Simulation summary

1. CsGdO2 [P63/mmc], 155Gd Mössbauer resonance: r2SCAN Gd IS (vs. SmPd3 source) 0.52 mm/s, electric quadrupole interaction parameter eQV_zz for gadolinium 9.31 mm/s, main component Vzz of the EFG tensor at Gd 21.1 ×10²¹ V/m², ηQ(Gd) 0.00